DFT results

crystal; space group; case; method; result
NiRhPdPt; I-4m2; -; DFT-r2SCAN; magnetic moment 0.71 μB/atom
Pt4Sn3Y2Zn; P-4m2; recoil-free γ-ray resonance absorption by tin-119; DFT-r2SCAN; average isomer shift relative to CaSnO3 or SnO2 1.46 mm/s